First-principles data

Task: estimate the r2SCAN+rVV10 result for the (101) surface of CsSb (space group P212121).
Answer: valence band maximum below the vacuum level 2.14 eV